First-principles data

- tetragonal Pt4TiLa2Si3 (P-4m2, tetragonal): r2SCAN mean atoms-in-molecules (AIM) basin volume for La 20.3 Å³, mean atoms-in-molecules (AIM) basin volume for Ti 10.6 Å³, mean atoms-in-molecules (AIM) basin volume for Pt 23.9 Å³, mean atoms-in-molecules (AIM) basin volume for Si 13.3 Å³
- trigonal NbNaKCl6 (P-31c, trigonal): r²SCAN+rVV10 electron eff. mass (ab plane) 5.3 m0, c-axis electron effective mass 8.4 m0